Simulation summary

Formula & Space group & Functional & Surface ionization potential (IP) [eV] \\
\hline
orthorhombic O12Si5Zn2 (100) surface & P212121 & DFT (r2SCAN) & 6.71 \\